Calculated properties

Task: estimate the r²SCAN+D3(BJ)+SOC result for AuAg2 (C2/m).
Answer: cell volume V 101.2 Å³ and number of atoms in the cell 6

Q: What does PBE+U give for Ag2CoNiF7 (C2/m)?
A: The unit-cell volume is 587.4 Å³ and the number of atoms in the cell is 44.